First-principles data

Task: estimate the PET-OMAD-S (machine-learned potential) result for ordered Ge0.25Si0.75 in R3m, no. 160.
Answer: lowest optical phonon at the zone centre (negative if imaginary) 65.59 cm⁻¹

Q: What does r2SCAN+rVV10 with HSE06 band edges give for Fd-3m ZnRh2O4(110) on Pm-3m BaSnO3(110), fit 2?
A: The valence offset (film less substrate) is 1.53 eV and the conduction offset (film less substrate) is 1.88 eV.